{"compound": "MoSc2Ge2", "space_group": "P4/mbm", "method": "r²SCAN", "4p orbital population per Ge atom (occupied states)": 3.1, "band center ε_4p − EF of occupied Ge states [eV]": -2.88}
{"compound": "Co12Ce2P7", "space_group": "P-6", "method": "r²SCAN", "5d orbital population per Ce atom (occupied states)": 2.9, "band center ε_5d − EF of occupied Ce states [eV]": -3.62, "4f orbital population per Ce atom (occupied states)": 1.1, "band center ε_4f − EF of occupied Ce states [eV]": -1.22, "3d orbital population per Co atom (occupied states)": 7.9, "band center ε_3d − EF of occupied Co states [eV]": -2.26}